Computed values

r2SCAN predicts that K2HgF6 [P-3m1] has a ΔEf of -2.00 eV per atom.
HSE06 gives nickel niobate (NiNb2O6) [Pbcn, no. 60] a ΔEf of -2.50 eV per atom.
TM predicts that Ti2Ge2O7 [C2/m, no. 12] (remark: doubtful: it includes the strain energy of another functional's geometry) has a ΔEf of -2.21 eV per atom.
r2SCAN gives Sr2PdPtN [P4/mmm, no. 123] a ΔEf of -0.68 eV per atom.
HSEsol gives NaCaLuF6 [Imm2] a ΔEf of -3.92 eV per atom.
r2SCAN+rVV10 predicts that RbTaOI4 [C2, no. 5] has a ΔEf of -1.37 eV per atom.
r2SCAN+D3(BJ) predicts that HfZrSe2Te2 [P-3m1, no. 164] has a ΔEf of -1.27 eV per atom.
HSE06 gives Be2CdHgS4 [I-4, no. 82] a ΔEf of -0.82 eV per atom.